Calculated properties

Cd₃Mg₂S₄Se (Imm2) by PBEsol+U -> directionally averaged hole effective mass (harmonic mean) 0.433 mₑ